First-principles data

DFT (r2SCAN) run on AuCrO2 (C2/m) finished: net moment = 0.00 μB/formula unit
DFT (r2SCAN) run on Co₄Cr₁₆O₃₉ (Pmm2) (remark: the magnetic order is undecided) finished: net moment = 26.00 μB/formula unit
DFT-PBE run on Pd₅Ni (P3̄m1) finished: net moment = 2.33 μB/formula unit
DFT (r2SCAN) run on KLuSe₂ (R3̄m) finished: net moment = 0.00 μB/formula unit
PBEsol+SOC run on MoMn₂Al (Fm3̄m) (remark: doubtful) finished: net moment = 4.27 μB/formula unit
TM run on VSeCl (C2/m) finished: net moment = 1.53 μB/formula unit
DFT (r2SCAN) run on Heusler Ru₂FeSn finished: net moment = 4.33 μB/formula unit
r2SCAN+rVV10 run on Cs3Sc3PaSe8 (R-3m) finished: net moment = 0.00 μB/formula unit
AM05 run on GdScO₃ (Pnma) (remark: in its own antiferromagnetic order) finished: net moment = 0.00 μB/formula unit
hybrid DFT (HSE06) run on GaBN₂ (R3̄m) finished: net moment = 0.00 μB/formula unit
r2SCAN+U run on CuMoF6 (I4/mmm) finished: net moment = 3.00 μB/formula unit
DFT-PBEsol run on Co₇Ga (Fm3̄m) finished: net moment = 9.90 μB/formula unit
DFT (r2SCAN) run on Sr₂PbMoO₆ (Cmc2₁) finished: net moment = 0.00 μB/formula unit
DFT (r2SCAN) run on Cu₂WCl₆ (P2₁/c) finished: net moment = 0.00 μB/formula unit
DFT-PBEsol run on CsCl-type RuGa finished: net moment = 0.00 μB/formula unit
r2SCAN+D3(BJ) run on ZnCuIn₄O₈ (F4̄3m) (remark: another spin order may be lower) finished: net moment = 1.00 μB/formula unit